DFT results

With MACE-MPA-0 (machine-learned potential), we obtain for Ni2PdSn4 (C2/m, no. 12) a unit cell volume of 277.7 Å³ and a number of atoms in the cell of 14.
Calculations on YRh3Al2 (P6/mmm, no. 191) with r2SCAN meta-GGA yield a unit cell volume (Z = 1) of 100.3 Å³.
Calculations on Dy2MgS4 (C2/m, no. 12) with r2SCAN meta-GGA yield a unit cell volume (Z = 4) of 607.3 Å³.
Calculations on Li2B4O7 (dilithium tetraborate) (C2, no. 5) with r2SCAN meta-GGA yield a unit cell volume of 251.2 Å³ and a number of formula units Z of 2.
With DFT (PBEsol), we obtain for Hf5SnN6 (C2/m, no. 12) a unit cell volume (24 atoms) of 287.7 Å³.
Calculations on ZrTi3O8 (Pm, no. 6) with PET-MAD-S 1.6 (machine-learned potential) yield a unit cell volume of 144.9 Å³, a number of formula units Z of 1 and a volume per atom of 12.08 Å³.
Calculations on FeB-type LaSi (Pnma) with vdW-DF2 yield a unit cell volume of 220.8 Å³ and a number of formula units Z of 4.
With r2SCAN meta-GGA, we obtain for CuCrTe2 (R-3m, no. 166) a unit cell volume (hexagonal axes) of 330.1 Å³, a number of atoms in the cell of 12 and a volume per atom of 27.51 Å³.
With PBE+D3(BJ), we obtain for trigonal Se (P3121) (remark: doubtful: it relaxed to a cell whose proportions differ from the given one's by over 8%) a unit cell volume (3 atoms) of 73.01 Å³.
Calculations on ZrNbTe2 (P-6m2, no. 187) with r²SCAN+rVV10 yield a unit cell volume of 90.72 Å³ and a number of atoms in the cell of 4.
With GAM, we obtain for SnNi2Se3 (P-3m1, no. 164) a unit cell volume of 256.1 Å³, a number of formula units Z of 2 and a volume per atom of 21.34 Å³.
With MACE-MPA-0 (machine-learned potential), we obtain for Ti8AgAuAl6 (I4/mmm, no. 139) a unit cell volume of 524.3 Å³ and a number of formula units Z of 2.
Calculations on LaBi3In4O12 (Pm, no. 6) with HSE06 hybrid DFT yield a unit cell volume (Z = 1) of 275.8 Å³.
Calculations on PdSn (P6_3/mmc, no. 194) with r2SCAN meta-GGA yield a unit cell volume (Z = 2) of 80.48 Å³.
With PET-OMat-S (machine-learned potential), we obtain for RuNiAl2 (P4/mmm) a unit cell volume of 51.12 Å³ and a number of atoms in the cell of 4.
Calculations on ZrTi2AlSi (I4/mmm, no. 139) with r2SCAN meta-GGA yield a unit cell volume (20 atoms) of 342.2 Å³.